Computed values

formula, space group, system, theory, remark, result, experimental value
BaO-terminated cubic perovskite-type BaSnO₃(001)/Pt(111) interface, -, -, r²SCAN+rVV10, this method failed a lab check: a work of adhesion's change between two substrates, work of separation W_sep 0.87 J m-2; W_ad (capped at 2γ_metal) 0.87 J m-2; Young's contact angle 126 °, -
(221)-oriented gamma′-Co₃Ti surface, -, -, r2SCAN, -, γ_surf 2.65 J m-2, -
In₄NAs₂Sb, R3m, -, PBEsol, -, DOS within ~0.4 eV of E_F 0.135 states/eV per atom, -
ErMg(110) [Pm3̄m] deposited on KCl(100) [Fm3̄m], -, -, r²SCAN+rVV10, this method failed a lab check: work of separation, work of separation W_sep 0.30 J m-2, -
Sc4Pd2AuGa, R-3m, -, r2SCAN, -, V/N 18.5 A^3/atom, -
K₂SO₄(001) [Pnma] on top of ErNiSb(110) [F4̄3m], -, -, r²SCAN+rVV10 with HSE06 band edges, 4f levels left out, barrier height for holes going from the film to the substrate -4.92 eV; barrier height for electrons going from the substrate to the film 2.27 eV, -
Ag₂DyTbS₄, Cmm2, -, HSE06, 4f levels left out, calculated E_g^dir 2.22 eV, -
C₈H₈Cl₂CuN₄O₈, C2/c, -, r²SCAN+rVV10, -, hull distance 748 meV atom⁻¹; atomisation energy per atom 4.23 eV per atom; theoretical density 2.20 g/cm³, -
Wadsley–Roth VNb₉O₂₅, -, -, r2SCAN, -, maximum clamped-ion Pockels coefficient 0.22 pm/V, -
Fe₄NiZnO₈, R3m, T = 600 K, r²SCAN+U, -, a-axis lattice thermal conductivity of a single 100 nm grain 2.7 W m⁻¹ K⁻¹; κ_L along b in a single 100 nm grain 2.7 W m⁻¹ K⁻¹; phonon thermal conductivity in the c direction inside one 100 nm grain 2.1 W m⁻¹ K⁻¹, -
CuBiSe₂, Pnma, -, r2SCAN, -, ΔE_f -0.31 eV per atom, "CuBiSe2 (phase not stated): formation enthalpy -105.9 kJ/mol, or -0.2744 eV/atom (298 K, EMF)"
KH₃As₄O₁₂, P1, -, r2SCAN, -, average Bader volume per K atom 20.6 Å^3; average Bader volume per H atom 1.6 Å^3; average Bader volume per As atom 6.7 Å^3; average Bader volume per O atom 15.6 Å^3, -
La11Au4In9, Cmmm, -, r2SCAN, -, "ħω_p 2.27 eV; root-mean-square Fermi velocity 2.90 ×10⁵ m/s; ρ_0λ product 29.9 ×10⁻¹⁶ Ω m²; ω_p,min 1.66 eV; maximum plasma frequency 3.04 eV; ρλ along the most favorable axis 16.5 ×10⁻¹⁶ Ω m²", -
Mg₂As, I4/mmm, -, r2SCAN, -, bulk modulus K 61 GPa, -
(111)-oriented CuAg₂F₄ surface, Cmmm, "top layer a half layer of Ag, then F, from the bulk band edges", r2SCAN, -, surface IP 6.27 eV, -
Bi₂CaSr₂, P3̄m1, -, HSE06 + spin-orbit coupling, -, thermopower of the undoped material at 300 K assuming DOS-proportional scattering -522 μV/K; thermopower of the undoped material at 600 K assuming DOS-proportional scattering -286 μV/K; thermopower of the undoped material at 900 K assuming DOS-proportional scattering -199 μV/K, -
VLaF₅, C2/c, -, r²SCAN+U, -, second-order elastic constant C44 23.6 GPa; second-order elastic constant C55 58.2 GPa; second-order elastic constant C66 11.2 GPa; second-order elastic constant C15 61.8 GPa; second-order elastic constant C25 -22.9 GPa; second-order elastic constant C35 -22.6 GPa, -
Pt₂LaSbAs, P4/nmm, -, r2SCAN, -, "abs. cross section per particle volume (small sphere in water, 400–700 nm) 16 μm²/μm³; abs. cross section per particle volume (small sphere in water, 700–1350 nm) 6.9 μm²/μm³", -
Pd₆LaP₄, P6̄m2, -, r2SCAN, -, principal component of the electric field gradient at the lanthanum site -6.58 ×10²¹ V/m²; La quadrupolar asymmetry parameter η_Q 0.00; absolute value of eQV_zz/h at the lanthanum nucleus 32.8 MHz; highest La NQR frequency 7.02 MHz, -
C₂₆H₄₀P₂, P1̄, -, r²SCAN+rVV10, -, G 5.0 GPa; Young's modulus (Y) 12.9 GPa; Poisson's ratio σ 0.30; theoretical density 1.18 g/cm³; modulus of hydrostatic compression 10.6 GPa; elastic anisotropy (universal index) 1.4, -
Ba2W3O10, C2/m, "(100) surface, ending in half a plane of O over O", r²SCAN+U, -, calculated forbidden gap width at the crystal surface 1.22 eV, -
Mn₂LaGe₂N, Cmmm, -1% (001) biaxial strain, r2SCAN, -, net spin moment 0.00 μB/atom, -
NiY₁₀Sb₅, Pmc2₁, -, r²SCAN+rVV10, -, ΔE_f -0.98 eV per atom, -
Fe₂SbAs₃, Pm, -, r2SCAN, -, "ħω_p 2.16 eV; root-mean-square Fermi velocity 3.90 ×10⁵ m/s; ρ_0λ product 45.3 ×10⁻¹⁶ Ω m²; ω_p,min 1.26 eV; maximum plasma frequency 3.21 eV; ρλ along the most favorable axis 21.2 ×10⁻¹⁶ Ω m²", -